Simulation summary

Formula  Symmetry  Method  Result
tetragonal ZrRuPdSi2  I-4m2  LAK  cell volume V 158.9 Å³; number of atoms in the cell 10
tetragonal LaSb  P4/mmm  optB86b-vdW  cell volume V 60.96 Å³; number of formula units Z 1
tetragonal HfTa2Ru3  P4/mmm  MS1  cell volume V 95.33 Å³; number of formula units Z 1
rhombohedral In2Al3N5  R-3m  DFT-PBEsol  cell volume V (hexagonal axes) 299.8 Å³; number of formula units Z 3